Na$_{5}$LaSe$_{4}$ in I$\bar{4}$2d by r²SCAN+rVV10 => magnetic moment per formula unit 0.00 μB
CuMnBr$_{4}$ in P$\bar{4}$2c by r²SCAN+rVV10 (remark: the magnetic order is undecided) => magnetic moment per formula unit 4.00 μB
KMg2Hg2 in I4/mmm by PBE => magnetic moment per formula unit 0.00 μB
NaCrS$_{2}$ in P$\bar{3}$m1 by r2SCAN (remark: other calculations of this phase find no net moment) => magnetic moment per formula unit 3.0 μB
KNaS3 in Cmc21 by r²SCAN+rVV10 => magnetic moment per formula unit 0.00 μB
Ba7Fe2O10 in I4/mmm by r²SCAN+U => magnetic moment per formula unit 0.00 μB
MnCo4P in R3m by r2SCAN => magnetic moment per formula unit 10.05 μB
LaAu$_{2}$InO$_{4}$ in Cmcm by r2SCAN => magnetic moment per formula unit 0.00 μB
antifluorite Ca$_{2}$Sn by r2SCAN => magnetic moment per formula unit 0.00 μB
Ce2UPu3P6 in C2/m by r2SCAN => magnetic moment per formula unit 19.38 μB
rubidium lithium actinium fluoride RbLi2AcF6 in P4/mmm by r2SCAN => magnetic moment per formula unit 0.00 μB
AgUVO$_{6}$ in P2$_{1}$/c by r²SCAN+rVV10 => magnetic moment per formula unit 0.00 μB
Li$_{2}$SrGeO$_{4}$ in I$\bar{4}$2m by r2SCAN => magnetic moment per formula unit 0.00 μB
Sr$_{23}$YbZr$_{4}$O$_{32}$ in Cmmm by r2SCAN => magnetic moment per formula unit 0.00 μB
Li$_{2}$PdSn in F$\bar{4}$3m by PBE => magnetic moment per formula unit 0.00 μB
Sm$_{2}$SiO$_{4}$Te in Pbcm by r2SCAN (remark: 4f moments left out) => magnetic moment per formula unit 0.00 μB
BaLa$_{2}$Ta$_{2}$N$_{6}$ in I4/mmm by r2SCAN => magnetic moment per formula unit 0.00 μB
MgB4 in Pnma by HSE06 => magnetic moment per formula unit 0.00 μB
CdAl$_{2}$GeN$_{4}$ in I$\bar{4}$2m by r2SCAN => magnetic moment per formula unit 0.00 μB
YFe$_{2}$Al$_{2}$ in I4/mmm by PBEsol (remark: other calculations of this phase find no net moment) => magnetic moment per formula unit 1.26 μB
Zr$_{7}$Ni$_{2}$As$_{8}$ in Pm by r2SCAN => magnetic moment per formula unit 0.00 μB
GeTeSe in P2$_{1}$/m by rev-vdW-DF2 => magnetic moment per formula unit 0.00 μB
rhombohedral BN by optB86b-vdW => magnetic moment per formula unit 0.00 μB
PrNi$_{5}$ in P6/mmm by PBEsol+SOC (remark: doubtful) => magnetic moment per formula unit 0.02 μB
La6FeBi2 in P-62m by PBEsol (remark: other calculations of this phase find no net moment) => magnetic moment per formula unit 0.56 μB
Si2O2NF in Cc by optB86b-vdW => magnetic moment per formula unit 0.00 μB
Eu$_{3}$O(OH)$_{4}$ in P$\bar{3}$m1 by r²SCAN+rVV10 => magnetic moment per formula unit 21.0 μB
CsPb$_{6}$ in Fm$\bar{3}$ by r2SCAN => magnetic moment per formula unit 0.00 μB
Ba$_{2}$TaMnO$_{6}$ in Fm$\bar{3}$m by WC (remark: not the ground state) => magnetic moment per formula unit 4.0 μB
MgZnO$_{2}$ in Fd$\bar{3}$m by r2SCAN => magnetic moment per formula unit 0.00 μB
CaCoF4 in I41/a by r²SCAN+U => magnetic moment per formula unit 0.00 μB
CaAg in Cmcm by r2SCAN => magnetic moment per formula unit 0.00 μB